Task: estimate the PBEsol+DMFT result for Fe2B (space group I4/mcm) (+1.2% biaxial strain in the (001) plane).
Answer: electronic heat capacity coefficient γ 41.49 mJ/(mol K²)
When unstrained Fe2B (I4/mcm) is measured, the Sommerfeld coefficient is 10.641 mJ/(mol K²).

Q: What does PBEsol+DMFT give for Mn<sub>2</sub>Ga<sub>3</sub> (space group P-3m1) ((0001) plane strained biaxially by -3.6%)?
A: The electronic heat capacity coefficient γ is 83.55 mJ/(mol K²).

Task: estimate the PBEsol+DMFT result for MoTi5ZrN7 (space group R3m).
Answer: electronic heat capacity coefficient γ 18.05 mJ/(mol K²)

Q: What does PBEsol+DMFT give for Mg3RhGa2 (space group Immm) (+2% uniaxial strain along [100])?
A: The electronic heat capacity coefficient γ is 6.576 mJ/(mol K²).

Q: What does PBEsol+DMFT give for beta-MoGe<sub>2</sub> (space group I4/mmm)?
A: The electronic heat capacity coefficient γ is 1.329 mJ/(mol K²).

Q: What does PBEsol+DMFT give for Ti<sub>4</sub>O<sub>5</sub> (space group I4/m)?
A: The electronic heat capacity coefficient γ is 12.177 mJ/(mol K²).

Q: What does PBEsol+DMFT give for TiAu<sub>4</sub> (space group I4/m)?
A: The electronic heat capacity coefficient γ is 8.215 mJ/(mol K²).

Q: What does PBEsol+DMFT give for MoNi4 (space group I4/m)?
A: The electronic heat capacity coefficient γ is 18.925 mJ/(mol K²).

Q: What does PBEsol+DMFT give for Rh<sub>3</sub>In<sub>2</sub>S<sub>2</sub> shandite?
A: The electronic heat capacity coefficient γ is 8.120 mJ/(mol K²).

Q: What does PBEsol+DMFT give for TiRu6Ge6 (space group P6/mmm) (on the lattice of TiCo6Ge6)?
A: The electronic heat capacity coefficient γ is 34.27 mJ/(mol K²).

Task: estimate the PBEsol+DMFT result for HfTiWSi6 (space group P2).
Answer: electronic heat capacity coefficient γ 5.346 mJ/(mol K²)

Task: estimate the PBEsol+DMFT result for RhCo3C (space group Pm-3m) (on the lattice of RhCo3N).
Answer: electronic heat capacity coefficient γ 31.285 mJ/(mol K²)

Task: estimate the PBEsol+DMFT result for Ba<sub>2</sub>NiZn<sub>3</sub>Si<sub>2</sub> (space group P3m1).
Answer: electronic heat capacity coefficient γ 8.112 mJ/(mol K²)

Q: What does PBEsol+DMFT give for Co<sub>2</sub>Sn<sub>2</sub>Si (space group P-3m1)?
A: The electronic heat capacity coefficient γ is 8.600 mJ/(mol K²).

Task: estimate the PBEsol+DMFT result for the VPt<sub>4</sub>(110) surface (space group I4/m) (4.3 Å thick film).
Answer: electronic heat capacity coefficient γ 31.785 mJ/(mol K²)

Q: What does PBEsol+DMFT give for Re2MoSe4Te2 (space group P3m1)?
A: The electronic heat capacity coefficient γ is 10.962 mJ/(mol K²).

Q: What does PBEsol+DMFT give for TiAl7 (space group Fm-3m)?
A: The electronic heat capacity coefficient γ is 14.152 mJ/(mol K²).

Q: What does PBEsol+DMFT give for LaYPd<sub>2</sub> (space group Fm-3m) (in the LaYAg<sub>2</sub> lattice)?
A: The electronic heat capacity coefficient γ is 6.948 mJ/(mol K²).

Task: estimate the PBEsol+DMFT result for BaRh2Sn (space group R-3m).
Answer: electronic heat capacity coefficient γ 8.164 mJ/(mol K²)

Q: What does PBEsol+DMFT give for La<sub>3</sub>NiAl<sub>3</sub>Ge<sub>2</sub> (space group P-62m)?
A: The electronic heat capacity coefficient γ is 10.467 mJ/(mol K²).

Task: estimate the PBEsol+DMFT result for Ti<sub>6</sub>HfAl (space group P-6m2) ((0001)-plane biaxial strain: +1%, cell clamped out of plane).
Answer: electronic heat capacity coefficient γ 22.184 mJ/(mol K²)

Task: estimate the PBEsol+DMFT result for IrRu<sub>2</sub> (space group I4/mmm) (in the IrPt<sub>2</sub> lattice).
Answer: electronic heat capacity coefficient γ 8.757 mJ/(mol K²)

Task: estimate the PBEsol+DMFT result for Zr<sub>3</sub>Ti<sub>2</sub>Zn (space group P4/mmm).
Answer: electronic heat capacity coefficient γ 25.890 mJ/(mol K²)

Q: What does PBEsol+DMFT give for La<sub>3</sub>Fe<sub>2</sub>Ge<sub>4</sub> (space group C2/m) ([100]–[010] shear strain: +3.6%)?
A: The electronic heat capacity coefficient γ is 25.074 mJ/(mol K²).